- Ge3C4 (C2/m): DFT-PBEsol ΔEf 0.58 eV/atom
- Cr4InGaC2 (P-6m2): DFT-r2SCAN ΔEf -0.05 eV/atom
- Zr3PdAu5Al3 (Imm2): DFT-r2SCAN ΔEf -0.64 eV/atom
- BaAgP1−xSbx (x = 0.767) (P6_3/mmc), disordered solid solution: r2SCAN+rVV10 ΔEf -0.90 eV/atom
- Cu2HgBr6 (C2/c): r2SCAN+U+rVV10 ΔEf -0.41 eV/atom
- hexagonal perovskite Ba5Ta4O15: DFT-r2SCAN ΔEf -3.31 eV/atom
- ZrRuCoGa (P-42m): WC (remark: doubtful: it includes the strain energy of another functional's geometry) ΔEf -0.54 eV/atom
- Sr8Cd2In2SnSi3 (Fmm2): DFT-r2SCAN ΔEf -0.50 eV/atom
- MoCo5PtAl (Amm2): SOGGA (remark: doubtful: it includes the strain energy of another functional's geometry) ΔEf -0.16 eV/atom
- NaMgAuSnO4 (P2_1/c): DFT-r2SCAN ΔEf -1.82 eV/atom
- V2C (P-31m): DFT-PBEsol ΔEf -0.55 eV/atom; vs experimental value: V2C (phase not stated): formation enthalpy -147.5 kJ/mol (298 K)
- CaMoN3 (C2/m): DFT-r2SCAN ΔEf -0.76 eV/atom
- BaLaPb (I4/mmm): DFT-r2SCAN ΔEf -0.68 eV/atom
- ordered GaSb0.125As0.875 (F-43m): DFT-r2SCAN ΔEf -0.41 eV/atom
- Li2SrPaCl8 (Cmmm): r2SCAN+rVV10 ΔEf -2.33 eV/atom
- Cs2CrPu2S6 (C2/m): r2SCAN+rVV10 ΔEf -1.64 eV/atom
- Hf2TaIr (P4/mmm): DFT-r2SCAN ΔEf -0.50 eV/atom
- Ti2SeS2 (P2_1/m): r2SCAN+rVV10 ΔEf -1.56 eV/atom
- Ba3ThSe7 (Imm2): r2SCANh ΔEf -1.97 eV/atom
- CoGaB (Pmma): DFT-r2SCAN ΔEf -0.13 eV/atom
- KNa2VO4 (I-42m): r2SCAN+rVV10 ΔEf -2.39 eV/atom
- Ca4RhGa3 (Pmm2): DFT-r2SCAN ΔEf -0.54 eV/atom
- MgZrAu (P4/nmm): DFT-r2SCAN ΔEf -0.48 eV/atom
- K2TlPaSe4 (P2/m): r2SCAN+rVV10 ΔEf -1.37 eV/atom
- Ta5Ru6Ni (Immm): DFT-r2SCAN ΔEf -0.36 eV/atom
- Zn(VxAl1−x)2O4 (x = 0.25) (I4_1/amd), disordered solid solution: r2SCAN+U ΔEf -2.81 eV/atom
- CaFe15ScGe7O32 (P1): r2SCAN+U ΔEf -1.85 eV/atom
- SrSnO3 (R-3c): TPSS ΔEf -2.31 eV/atom
- CdIn2UCl8 (P2/m): r2SCAN+U ΔEf -1.49 eV/atom
- NpSi (Pnma): DFT-r2SCAN ΔEf -0.62 eV/atom
- V2Al3 (C2/m): DFT-r2SCAN ΔEf -0.28 eV/atom
- Ga6AlP3Bi4 (R3m): DFT (LDA) (remark: doubtful: it includes the strain energy of another functional's geometry) ΔEf -0.05 eV/atom